Calculated properties

PBEsol run on IrNi3 in P4/mmm finished: DOS within ~0.2 eV of EF = 1.635 states/eV per atom, Fermi-surface average of vF = 2.217 10⁵ m/s, electron spin polarization in an energy window around EF = -16.09 %, Voigt–Reuss–Hill shear modulus = 119.2 GPa, aggregate Young's modulus Y (VRH) = 310.0 GPa, stiffness matrix element C11 = 433.5 GPa
HSE06 run on ReOF2 in C2/m, sheet, 1 layer (remark: doubtful: it includes the strain energy of another functional's geometry) finished: formation enthalpy = -1.79 eV atom⁻¹
r2SCAN+rVV10 run on a-Sn18.3Si9.3Ga6.9O65.5 (remark: a learned potential made the glass; this method failed its lab check; its conductivities tend to be low) finished: κAF(100 K) = 0.377 W/mK, κAF(150 K) = 0.499 W/mK, κAF(200 K) = 0.581 W/mK, κAF(250 K) = 0.638 W/mK, κAF(400 K) = 0.730 W/mK, κAF(500 K) = 0.759 W/mK
r2SCAN with HSE06 band edges run on crystalline TaZrC2 on a ZrO2 substrate (remark: a learned potential made the glass; doubtful) finished: φBp = 3.989 eV